Within an optimally tuned hybrid (PBE-based), Ba4 F4 S4 Sn1 (space group I-42m, No. 121) is found to have a tuned short-range exact-exchange mixing parameter of 30.6 % and a spread Ω of the Wannier function used in the optimal tuning of 3.60 Å².
B2 Mg1 O5 Pb1 (space group P-1, No. 2) was studied in an optimally tuned hybrid (PBE-based), where its tuned short-range exact-exchange mixing parameter equals 31.2 % and its spread Ω of the Wannier function used in the optimal tuning equals 0.98 Å².
Within an optimally tuned hybrid (PBE-based), As1 Mg1 Na1 (space group R-3m, No. 166) is found to have a tuned short-range exact-exchange mixing parameter of 32.3 % and a spread Ω of the Wannier function used in the optimal tuning of 3.22 Å².
I3 O9 Tl1 (space group R-3, No. 148) was studied in an optimally tuned hybrid (PBE-based), where its tuned short-range exact-exchange mixing parameter equals 24.1 % and its spread Ω of the Wannier function used in the optimal tuning equals 0.93 Å².